NbSbTe4 (space group Cmc21) by r2SCAN+rVV10 -> avg. Bader vol. (Nb) 15.4 Å3, avg. Bader vol. (Sb) 25.3 Å3, avg. Bader vol. (Te) 34.8 Å3
CoIn (space group Pm-3m) by LDA -> net magnetization 0.08 μB/atom
La2Ni3PtSb4 (space group P-4m2) by r²SCAN -> formation energy per atom -0.80 eV atom⁻¹
SrAg2GeS4 (space group I222) by r²SCAN (remark: signs depend on the cell's orientation) -> piezoelectric modulus d14 -8.9 pC/N, piezoelectric modulus d25 -1.1 pC/N, piezoelectric modulus d36 -5.1 pC/N
Cr3Ge (space group Pm-3n), -4.5% biaxial strain in the (111) plane by PET-OMAD-S (machine-learned potential) -> strain energy per atom 72.20 meV per atom, mean in-plane normal stress in the tension-positive convention -24.14 GPa
Ti2PdAl3 (space group P63/mmc) by r²SCAN -> net magnetization 0.43 μB/atom
Ti6Ta2Co17Al6Si (space group Fm-3m) by r²SCAN -> volume per atom 12.3 Å³ per atom
C12H8CuIN4 (space group P-1) by r2SCAN+rVV10 -> effective hole mass parallel to a 1.5 m_e